## HfMoN2 in P-3m1
GGA-PBE results
unit cell volume (4 atoms): 43.93 Å³

## V2FePt9 in P4/mmm
r²SCAN results
unit cell volume (12 atoms): 177.1 Å³

## C3H5As3O8 in Cmc2_1
SevenNet-l3i5+D3(BJ) (machine-learned potential) results
unit cell volume (Z = 4): 845.7 Å³

## Sr5Sn2 in C2/c
GGA-PBEsol results
unit cell volume (Z = 4): 1139 Å³

## CrPSe3 in C2/m
r²SCAN results
unit cell volume: 480.4 Å³
number of atoms in the cell: 20

## TaMn3Pd12 in P4/mmm
SevenNet-0 (machine-learned potential) results
unit cell volume: 246.8 Å³
number of atoms in the cell: 16

## α-CuInSe2
r2SCAN+rVV10 results
unit cell volume (16 atoms): 387.7 Å³

## Ag2CuInS4 in Fmm2
PET-OMat-S (machine-learned potential) results
unit cell volume: 718.6 Å³
number of formula units Z: 4

## TlCeGeS4 in P-1
r2SCAN+rVV10 results
unit cell volume: 359.2 Å³
number of atoms in the cell: 14
volume per atom: 25.66 Å³

## Zr3SnB5 in P-3m1
r²SCAN results
unit cell volume: 223.0 Å³
number of formula units Z: 2
volume per atom: 12.39 Å³

## CrMoO4 in C2/m
r²SCAN results
unit cell volume: 247.9 Å³
number of atoms in the cell: 24

## Cd3Zn3P4 in P-43m
PET-OMat-S (machine-learned potential) results
unit cell volume: 215.2 Å³
number of formula units Z: 1

## Zn16GaGe8Si8As31 in P1
r2SCANh results
unit cell volume: 1404 Å³
number of atoms in the cell: 64
volume per atom: 21.93 Å³

## SrRh2Sb2 in I4/mmm
GGA-PBEsol results
unit cell volume (Z = 2): 223.3 Å³

## ilmenite-type ZnSiO3 in R-3
MACE-MPA-0+D3(BJ) (machine-learned potential) results
unit cell volume (hexagonal axes, 30 atoms): 273.3 Å³

## KClF in I4/mmm
r²SCAN results
unit cell volume: 261.0 Å³
number of atoms in the cell: 12

## Cu3SeS2 in Imm2
r²SCAN results
unit cell volume: 217.4 Å³
number of atoms in the cell: 12

## Ca4AgAs in P2/m
rVV10 results
unit cell volume: 204.7 Å³
number of formula units Z: 1

## Ga4BPAs4 in Imm2
vdW-DF3-opt2 results
unit cell volume (20 atoms): 411.6 Å³

## ZrTiZnGa in I-4m2
r²SCAN results
unit cell volume: 136.1 Å³
number of formula units Z: 2

## ScU3Co6Ge2 in P3m1
r²SCAN results
remark: doubtful
unit cell volume: 172.9 Å³
number of atoms in the cell: 12

## Ti2CAs in R-3m
MACE-MPA-0 (machine-learned potential) results
unit cell volume (hexagonal axes): 159.4 Å³
number of formula units Z: 3

## Li3Pd2Pt in P-3m1
r²SCAN results
unit cell volume (6 atoms): 76.86 Å³

## MgCrB4 in Immm
r²SCAN results
unit cell volume (Z = 2): 102.0 Å³
volume per atom: 8.500 Å³

## Sr(OH)F in P1
r2SCAN+rVV10 results
unit cell volume: 146.9 Å³
number of atoms in the cell: 12

## ZrTi3N4 in C2/m
LDA results
unit cell volume: 156.3 Å³
number of formula units Z: 2

## ZrTiGe2Si2 in F222
GGA-PBEsol results
unit cell volume: 380.4 Å³
number of formula units Z: 4

## Nb2FeCoNi2GaAl in Pmm2
r²SCAN results
unit cell volume (8 atoms): 105.8 Å³
volume per atom: 13.23 Å³

## Cr2F5 in C2/c
GGA-PBEsol results
unit cell volume: 351.5 Å³
number of formula units Z: 4

## ZnGeP in C2/m
r²SCAN results
unit cell volume: 234.0 Å³
number of atoms in the cell: 12

## Co6ZnGaSi4 in P6/mmm
GGA-PBEsol results
unit cell volume: 150.9 Å³
number of formula units Z: 1

## Ti4Ta2Ge3C4 in P-6m2
r²SCAN results
unit cell volume (Z = 1): 170.2 Å³